Simulation summary

Ru2FeNiAl4 (P4mm, #99) | HSE (remark: another spin order may be lower) | total spin moment 2.54 μB per formula unit